Q: What does r²SCAN give for SrAg2V4O12 [P4/nbm]?
A: The static permittivity is 8.7.

Q: What does r²SCAN+rVV10 give for a BaMg2P2(0001) [P-3m1]/Ba2MgWO6(111) [Fm-3m] stack?
A: The work of separation is 1.31 J/m², the shortest distance across is 2.13 Å and the interface dipole is 2.75 eV.

Q: What does r²SCAN with HSE06 band edges give for O_i in lakargiite (ZrCaO3) (in the growth that favours it most)?
A: The formation energy with Fermi level at valence band top (charge -2) is 7.66 eV.

Task: estimate the HSE result for Au2SiTe3 [Imm2, No. 44].
Answer: calculated band gap with spin-orbit coupling 0.00 eV